Calculated properties

formula & space group & method & result \\
\hline
ZrRuSb & F-43m & r2SCAN+rVV10 & unit-cell volume (Z = 4) 249.5 Å³; volume per atom 20.79 Å³ \\
chalcopyrite zinc germanium arsenide & I-42d, #122 & PET-OMAD-S (machine-learned potential) & volume of the unit cell 358.9 Å³; number of atoms in the cell 16 \\